Formula, Symmetry, System, Functional, Result
TiNb3V8, "P3m1, No. 156", -, r²SCAN, occupation n_3d per Ti atom 2.8; centre of gravity of the occupied Ti 3d states with respect to the Fermi energy -0.95 eV; occupation n_4d per Nb atom 4.3; centre of gravity of the occupied Nb 4d states with respect to the Fermi energy -1.49 eV; occupation n_3d per V atom 4.0; centre of gravity of the occupied V 3d states with respect to the Fermi energy -1.23 eV
VSi2, "Fddd, No. 70", -0.5% (100) biaxial strain, PBEsol, lowest zone-centre optic mode frequency (negative when imaginary) 201.3 1/cm
In4Se3S, "Pmn2_1, No. 31", -, r2SCAN+rVV10, E_form -0.5 eV atom⁻¹
Mg2In, "Immm, No. 71", -, PBEsol, E_form -0.1 eV atom⁻¹